Simulation summary

Within LDA, VMoSTe₃ (P3m1) (remark: another spin order may be lower) is found to have a total magnetic moment of 0.83 μB/formula unit.

Within r²SCAN, Cu9In11Se20 (I-4) is found to have a total magnetic moment of 0.00 μB/formula unit.

Within r²SCAN, ScGaTi₂NbSbO₁₂ (Cm) is found to have a total magnetic moment of 0.00 μB/formula unit.

Within HSEsol, strontium silver phosphide (SrAgP) (P-6m2) is found to have a total magnetic moment of 0.00 μB/formula unit.

Within r²SCAN, Pd6SiTe2 (P-62m) is found to have a total magnetic moment of 0.00 μB/formula unit.

platinum zinc aluminum silicide (Pt₅Zn₂AlSi₇) (R3m) was studied in r²SCAN, where its total magnetic moment equals 0.00 μB/formula unit.

intermetallic DyNi₄₇Cu₁₆ (I4/mmm) was studied in r²SCAN (remark: 4f moments left out), where its total magnetic moment equals 25.72 μB/formula unit.

Within r²SCAN, bismuth chloride (BiCl₃) (P2₁/c) is found to have a total magnetic moment of 0.00 μB/formula unit.

osmium silver oxide (OsAgO₄) (I-4) was studied in r²SCAN (remark: doubtful: it relaxed to a cell whose proportions differ from the given one's by over 8%; another spin order may be lower), where its total magnetic moment equals 0.99 μB/formula unit.

SbTeSe₂ (P1) was studied in vdW-DF-cx, where its total magnetic moment equals 0.00 μB/formula unit.

Within r²SCAN, Na2MgSnS4 (I-4) is found to have a total magnetic moment of 0.00 μB/formula unit.

molybdenum oxide (MoO₂) (Pa-3) was studied in WC (remark: another spin order may be lower), where its total magnetic moment equals 1.85 μB/formula unit.